Simulation summary

Q: What does r²SCAN give for BaAl4 in I4/mmm (elements: metals) (remark: another defect is cheaper)?
A: The energy of the cheapest swap of two unlike atoms is 4.18 eV.

Task: estimate the r²SCAN result for trigonal ordered Mg0.5Cd0.5Te in P3m1, trigonal.
Answer: Frohlich mass (hole) 0.74 m_e and Frohlich mass (electron) 0.15 m_e

Task: estimate the HSE06+D3(BJ) result for a selenium-on-fluorine substitution (site 5 of 6) in triclinic AuAs2F12 in P-1, triclinic (substitution level 1/24) (remark: doubtful: it includes the strain energy of another functional's geometry).
Answer: substitution energy 2.2 eV

Q: What does GGA-PBEsol give for a rhodium-on-nickel substitution in hexagonal BaNiO3 in P63mc, hexagonal (substitution level 1/6)?
A: The lattice constant a is 5.597 Å, the lattice constant c is 4.842 Å, the mean distance from the doped site to its 6 nearest neighbours is 1.984 Å and the change in volume per atom is 1.407 %.

Task: estimate the r²SCAN result for tetragonal ScZrRuAl in P4mm, tetragonal.
Answer: quadrupole coupling size (Zr) 4.69 MHz, highest NQR line (Zr) 1.41 MHz, field gradient Vzz (Ru) 1.55 ×10²¹ V/m², field gradient's asymmetry (Ru) 0.00, quadrupole coupling size (Ru) 17.2 MHz and highest NQR line (Ru) 5.16 MHz

Q: What does r²SCAN give for triclinic WTe3O12 in P-1, triclinic?
A: The formation energy is -1.3 eV/atom.

Task: estimate the r²SCAN result for the (10-10) surface of hexagonal MnRu3 in P63/mmc, hexagonal.
Answer: work function 4.6 eV

Q: What does GGA-PBEsol give for trigonal MgZn2F6 in P-31m, trigonal (pressurized to 4 GPa)?
A: The lowest optical phonon at the zone centre (negative if imaginary) is 71.54 cm⁻¹, the mean electronic relative permittivity is 2.419, the long-wavelength refractive index (mean over directions) is 1.555 and the birefringence (extraordinary less ordinary index) is -0.047.

Task: estimate the r²SCAN result for monoclinic Sr2Ga2Sn3 in C2/m, monoclinic.
Answer: resistivity times mean free path along worst axis 59.7 ×10⁻¹⁶ Ω m²

Q: What does HSE06 + SOC give for electrons in GaAl3P4 in P-43m?
A: The Seebeck coefficient at 300 K (doping 1e+18 per cm³) is -493 μV/K, the Seebeck coefficient at 300 K (doping 1e+19 per cm³) is -297 μV/K, the Seebeck coefficient at 300 K (doping 1e+20 per cm³) is -120 μV/K and the Seebeck coefficient at 300 K (doping 1e+21 per cm³) is -35 μV/K.

Task: estimate the r²SCAN result for hexagonal Ta2Co3P in P63/mmc, hexagonal.
Answer: magnetisation 0.12 T and spin polarisation at Fermi level 14 %

Task: estimate the r2SCAN+rVV10 result for KNa2Sn2Br7 in Imm2.
Answer: electron density of states mass 0.70 m_e, effective density of conduction states at 300 K 1.5e+19 per cm³, distance to the next conduction band 0.02 eV, hole mass 0.19 m_e, hole density of states mass 0.57 m_e and effective density of valence states at 300 K 1.1e+19 per cm³

Q: What does r²SCAN give for tetragonal Sc3RuPt2 in P4/mmm, tetragonal?
A: The plasma frequency is 4.88 eV, the rms Fermi velocity is 6.94 ×10⁵ m/s, the resistivity times mean free path is 15.2 ×10⁻¹⁶ Ω m², the lowest plasma frequency is 3.83 eV, the highest plasma frequency is 5.32 eV and the resistivity times mean free path along best axis is 12.8 ×10⁻¹⁶ Ω m².

Q: What does r2SCAN+rVV10 give for hexagonal Y6PdSb2 in P-62m, hexagonal?
A: The plasma frequency is 2.23 eV, the rms Fermi velocity is 2.88 ×10⁵ m/s, the resistivity times mean free path is 31.5 ×10⁻¹⁶ Ω m², the lowest plasma frequency is 1.35 eV, the highest plasma frequency is 3.36 eV and the resistivity times mean free path along best axis is 14.8 ×10⁻¹⁶ Ω m².

Q: What does r²SCAN give for tetragonal Ag12AlSn3 in P4/mmm, tetragonal?
A: The interband ε2 (0.5 eV) is 72, the interband ε2 (0.75 eV) is 36, the interband ε2 (1 eV) is 26, the interband ε2 (1.25 eV) is 23, the interband ε2 (1.5 eV) is 15 and the interband ε2 (2 eV) is 5.6.

Task: estimate the MACE-MPA-0 (machine-learned potential) result for rhombohedral LaAuO2 in R-3m, rhombohedral (+1.5% equibiaxial strain in (0001), other strain components zero).
Answer: lowest optical phonon at the zone centre (negative if imaginary) 73.86 cm⁻¹

Q: What does HSE give for the (110) surface of monoclinic CsBeCl3 in C2/m, monoclinic (film thickness 14.0 Å)?
A: The surface electron affinity is 0.9 eV.

Task: estimate the r²SCAN result for trigonal Cr6CN2 in P-31m, trigonal.
Answer: largest spin moment within a sphere 1.94 μB

Q: What does r²SCAN give for amorphous Hf2Pr2O7 on GaN (remark: a learned potential made the glass)?
A: The insulator density is 7.497 g/cm³ and the insulator's optical permittivity is 4.016.

Q: What does r²SCAN give for monoclinic Sc5Pt2Ga5 in C2/m, monoclinic?
A: The electrons per atom (filled shells, Ga 4p) is 2.5 and the band centre from the Fermi level (filled shells, Ga 4p) is -2.63 eV.

Task: estimate the r2SCAN+U result for cubic K3MoF6 in Fm-3m, cubic.
Answer: Curie Weiss temperature -0.91 K

Task: estimate the r2SCAN + SOC result for p-type conduction in tetragonal B2AsP in I-42d, tetragonal.
Answer: highest power factor over relaxation time (300 K) 11 ×10¹⁰ W/(m K² s), highest power factor over relaxation time (600 K) 36 ×10¹⁰ W/(m K² s) and highest power factor over relaxation time (900 K) 67 ×10¹⁰ W/(m K² s)

Q: What does GGA-PBEsol give for orthorhombic Fe4CoNi3B4 in Amm2, orthorhombic?
A: The density of states within about 0.4 eV of the Fermi level is 0.776 states/eV per atom, the spin polarisation near the Fermi level is -21.10 %, the largest spin moment on one atom is 1.788 μB and the energy of mixing from Co5Ni3B4 and Fe5Ni3B4 in the Amm2 structure is -3.184 meV/atom.

Q: What does r²SCAN give for orthorhombic Nb4RhIr3 in Pmmm, orthorhombic (remark: metallic, and in good metals electrons carry most of the heat)?
A: The bulk over shear modulus is 2.61, the longitudinal sound speed is 5.38 km/s, the transverse sound speed is 2.71 km/s, the mean sound speed is 3.04 km/s, the Debye temperature is 361 K and the minimum lattice thermal conductivity is 0.96 W/(m K).

Q: What does r²SCAN give for tetragonal Mg3PdPt2 in P4/mmm, tetragonal?
A: The resistivity times mean free path along worst axis is 14.1 ×10⁻¹⁶ Ω m².

Task: estimate the r2SCAN+U result for monoclinic Sr2InMoO6 in P21/c, monoclinic.
Answer: nearest neighbours (Mo–O) 1.91 Å, nearest neighbours (In–O) 2.13 Å and nearest neighbours (Sr–O) 2.50 Å

Q: What does r²SCAN give for trigonal Re2Mn2C in P-3m1, trigonal?
A: The computed band gap is 0.0 eV.

Task: estimate the r2SCAN with HSE06 band edges result for an iron-on-magnesium substitution in rhombohedral MgS in R3m, rhombohedral (site at 0 0 0, multiplicity 3, Wyckoff letter a).
Answer: emission width at 300 K (electron capture at charge +1) 0.41 eV

Task: estimate the HSE06+BSE result for rhombohedral KSc2NbO6 in R3, rhombohedral.
Answer: binding energy of the lowest direct exciton 0.905 eV, energy of the lowest bright exciton 4.268 eV, onset of strong absorption (10 per μm) 4.294 eV, reflectance at 589 nm 14.07 % and refractive index at 589 nm 2.200

Task: estimate the r²SCAN result for Mg4IrIn in C2/c.
Answer: field gradient Vzz (In) 5.69 ×10²¹ V/m², field gradient's asymmetry (In) 0.85, quadrupole coupling size (In) 106 MHz and highest NQR line (In) 16.6 MHz

Task: estimate the r2SCAN+rVV10 result for monoclinic C18H10S2 in P21/c, monoclinic.
Answer: mean Bader basin volume (C) 10.6 Å³, mean Bader basin volume (H) 6.6 Å³ and mean Bader basin volume (S) 24.9 Å³

Q: What does r2SCAN with HSE06 band edges give for an aluminum-on-zinc substitution in 8H-ZnS (on the 2b lattice site, (x, y, z) = (1/3, 2/3, 0.38))?
A: The transition level above valence band (+1/0) is 3.35 eV and the transition level below conduction band (+1/0) is 0.04 eV.
In the lab, ZnS (phase not stated) shows a defect level below the conduction band of 0.1 eV (for Al, donor, approximate) and a defect level below the conduction band of 100 meV (for Al, donor).